Calculated properties

In1 O4 V1 (space group #65) | revPBE | unit cell volume 141.6 Å³ | number of atoms in the cell 12
Be1 H4 K1 Li1 (space group #173) | r²SCAN | volume of the conventional unit cell 173.0 Å³ | number of atoms in the cell 14 | volume per atom 12.36 Å³
Ag1 In1 Te3 Zr1 (space group #11) | r²SCAN | unit-cell volume 361.4 Å³ | number of atoms in the cell 12
Ge (space group #96) | Tersoff (force field) | unit cell volume 261.4 Å³ | number of atoms in the cell 12
anilite Cu7S4 | HSE | unit cell volume 687.3 Å³ | number of atoms in the cell 44
Co1 Cr1 La2 O6 (space group #148) | r²SCAN | cell volume V (hexagonal axes, Z = 3) 353.6 Å³
Cl4 Mg2 Na3 P1 (space group #166) | r²SCAN+rVV10 | conventional cell volume (hexagonal axes, Z = 3) 675.6 Å³ | volume per atom 22.52 Å³
Al6 Co5 Li1 (space group #65) | r²SCAN | unit-cell volume (24 atoms) 279.6 Å³
Ga1 S1 Se1 Tl1 (space group #156) | SevenNet-0+D3(BJ) (machine-learned potential) | volume of the conventional unit cell (Z = 2) 202.2 Å³
CaPtO3 (space group Cmcm) | r²SCAN+rVV10 | cell volume 226.0 Å³ | number of atoms in the cell 20 | volume per atom 11.30 Å³
Se4 Sn1 Zr1 (space group #10) | HSE06+D3(BJ) | unit-cell volume 146.5 Å³ | number of atoms in the cell 6
Ba3 Ge7 S17 (space group #1) | HSEsol | unit cell volume 668.0 Å³ | number of formula units Z 1